Simulation summary

Li4Ba3Bi4 (No. 12) by HSE06 → DOS within ~0.4 eV of EF 0.110 states/eV per atom
Mn2CoPd (No. 123) by PBEsol → mass per unit volume 8.865 g/cc, average nearest-neighbor distance 2.559 Å, unit-cell parameter a 4.133 Å, c-axis length 3.019 Å, average of the 12 shortest interatomic distances from the Pd site 2.680 Å